Calculated properties

| formula | symmetry | functional | remark | result |
|---|---|---|---|---|
| Na2BaCeF8 | I-4m2, no. 119 | DFT (r2SCAN) | - | unit cell volume (Z = 2) 369.8 Å³; volume per atom 15.41 Å³ |
| Ba4NiFeRe2O12 | R-3m, no. 166 | DFT (r2SCAN) | - | volume of the unit cell (hexagonal axes, 60 atoms) 783.6 Å³; volume per atom 13.06 Å³ |
| B2 NiAl | Pm-3m | PET-OMat-S (machine-learned potential) | - | conventional cell volume (2 atoms) 24.03 Å³; volume per atom 12.02 Å³ |
| Hg2CdS3 | Cc, no. 9 | r²SCAN+rVV10 | - | volume of the conventional unit cell (24 atoms) 609.8 Å³; volume per atom 25.41 Å³ |
| C14H20MnN2O10 | P-1, no. 2 | optB88-vdW | - | unit-cell volume (Z = 1) 406.7 Å³; volume per atom 8.654 Å³ |
| Sc4Co3 | R-3m, no. 166 | hybrid DFT (HSE06) | - | unit cell volume (hexagonal axes) 350.4 Å³; number of formula units Z 3; volume per atom 16.69 Å³ |
| Ba2Fe3PdGe4 | P42/mcm | DFT (r2SCAN) | - | unit cell volume (Z = 2) 433.4 Å³ |
| Ga3N2 | I-4m2, no. 119 | DFT (r2SCAN) | - | unit cell volume 128.9 Å³; number of formula units Z 2 |
| LaGa3Al4 | P4/mmm, no. 123 | N12 | - | cell volume (Z = 1) 153.4 Å³; volume per atom 19.18 Å³ |
| FeIr2Pt | C2/m, no. 12 | DFT (r2SCAN) | - | volume of the unit cell (Z = 2) 112.4 Å³ |
| Sr2In7Ga | P-4m2, no. 115 | DFT (r2SCAN) | - | conventional cell volume 283.5 Å³; number of formula units Z 1; volume per atom 28.35 Å³ |
| NbMoN2 | Pmma, no. 51 | DFT (PBEsol) | - | unit cell volume (8 atoms) 81.50 Å³ |
| Bi2O2Te | I4/mmm, no. 139 | r²SCAN+rVV10 | - | volume of the conventional unit cell (Z = 2) 200.3 Å³ |
| BaRu2 | P6/mmm | PET-OMat-S (machine-learned potential) | - | unit cell volume 78.22 Å³; number of formula units Z 1 |
| CsLuF4 | P4/mbm | r²SCAN+rVV10 | - | unit cell volume 230.6 Å³; number of atoms in the cell 12 |
| LuNiBi | P63mc, no. 186 | DFT (r2SCAN) | - | unit-cell volume (6 atoms) 125.1 Å³; volume per atom 20.85 Å³ |
| K2SnSeTe | P21/m, no. 11 | DFT (PBEsol) | - | conventional cell volume (10 atoms) 380.1 Å³ |
| RbAlAs | C2/m, no. 12 | DFT (r2SCAN) | - | cell volume (12 atoms) 333.8 Å³; volume per atom 27.82 Å³ |
| PbPuBr6 | C2/m, no. 12 | r²SCAN+rVV10 | - | conventional cell volume 565.3 Å³; number of formula units Z 2; volume per atom 35.33 Å³ |
| CaYCuGa | F-43m, no. 216 | r²SCAN+rVV10 | - | cell volume (Z = 4) 353.6 Å³ |
| SrS2 | I4/mcm, no. 140 | r²SCAN+rVV10 | - | unit-cell volume 283.8 Å³; number of formula units Z 4; volume per atom 23.65 Å³ |
| ScNiH4 | Cmc21 | DFT (r2SCAN) | - | unit cell volume (Z = 4) 170.6 Å³ |
| KTl3Zn2B4O10 | P-1, no. 2 | DFT (r2SCAN) | - | unit cell volume (Z = 2) 611.6 Å³; volume per atom 15.29 Å³ |
| SrZnGa | P63/mmc, no. 194 | DFT (PBEsol) | doubtful: it relaxed to a cell whose proportions differ from the given one's by over 8% | cell volume V 143.9 Å³; number of formula units Z 2; volume per atom 23.98 Å³ |